[DFT-r2SCAN] Li6Ac2O5(O2) in P-1: cell volume V = 177.4 Å³, number of atoms in the cell = 15, volume per atom = 11.83 Å³
[DFT-r2SCAN] thallium indium sulfide in R-3m: cell volume V (hexagonal axes, Z = 9) = 870.8 Å³
[vdW-DF-cx] cubic gallium mononitride: unit cell volume (Z = 4) = 91.92 Å³
[HSE06+D3] Bi4SnTe7 in P-3m1: unit cell volume = 384.4 Å³, number of atoms in the cell = 12, volume per atom = 32.03 Å³
[PET-OMat-S (machine-learned potential)] Pd3Ag3Sn2 in Pm: unit cell volume (Z = 1) = 153.5 Å³
[PET-OMAD-S (machine-learned potential)] CaO in P42/mnm: unit cell volume = 143.5 Å³, number of atoms in the cell = 8, volume per atom = 17.93 Å³
[DFT-r2SCAN] FeB-type YNi in Pnma: unit-cell volume (8 atoms) = 160.6 Å³
[DFT-PBEsol] La2AsO2 in I4/mmm: unit cell volume = 207.5 Å³, number of atoms in the cell = 10
[PET-MAD-S 1.6 (machine-learned potential)] zinc carbodiimide in R-3m: unit cell volume (hexagonal axes) = 126.6 Å³, number of formula units Z = 3
[DFT-PBEsol] NiAs-type SnCu in P63/mmc: unit-cell volume (Z = 2) = 73.14 Å³, volume per atom = 18.28 Å³
[DFT-HSE06] La8Bi2As3PTe2 in C2/m: unit-cell volume (Z = 2) = 1019 Å³
[rev-vdW-DF2] MoSBr in F-43m: volume of the unit cell = 982.6 Å³, number of atoms in the cell = 48
[r2SCAN+rVV10] SrCa3Se4 in Cmmm: cell volume V = 431.2 Å³, number of formula units Z = 2, volume per atom = 26.95 Å³
[PET-OMAD-S+D3(BJ) (machine-learned potential)] NaPt2S3 in R-3m: conventional cell volume (hexagonal axes) = 674.7 Å³, number of formula units Z = 6
[DFT-r2SCAN] La2Co5PtAl4 in Cmmm (remark: doubtful): unit cell volume = 386.3 Å³, number of atoms in the cell = 24
[DFT-PBE] SnSi3Ge4 in I212121: cell volume = 757.7 Å³, number of formula units Z = 4
[optPBE-vdW] PtSnS2Te2 in P3m1: unit cell volume = 158.8 Å³, number of formula units Z = 1
[DFT-r2SCAN] strontium monotelluride in P63/mmc: cell volume V (4 atoms) = 152.6 Å³, volume per atom = 38.16 Å³
[rev-vdW-DF2] Nb2GaCl6 in C2/m: unit cell volume (Z = 2) = 416.0 Å³
[r2SCAN+U] Co16GeO3(CO3)15 in R32: unit cell volume (hexagonal axes, Z = 3) = 2280 Å³
[DFT-r2SCAN] Al5N2PAs2 in R3m: unit cell volume (hexagonal axes) = 508.9 Å³, number of formula units Z = 3
[DFT-r2SCAN] InGaN2 in R3m: conventional cell volume (hexagonal axes, 24 atoms) = 322.9 Å³
[DFT-PBEsol] InAl3As3Bi in Amm2: volume of the conventional unit cell = 420.4 Å³, number of atoms in the cell = 16
[DFT-PBEsol] CaSnTe2 in P4/mmm: volume of the unit cell (4 atoms) = 124.7 Å³